Computed values

At the hybrid DFT (HSE06) level, wurtzite-derived Zn3MoN4 shows a conventional cell volume of 195.0 Å³ and a number of atoms in the cell of 16. According to rev-vdW-DF2, Sn2Si2Ge (R3m) has a conventional cell volume (hexagonal axes) of 806.3 Å³ and a number of atoms in the cell of 30.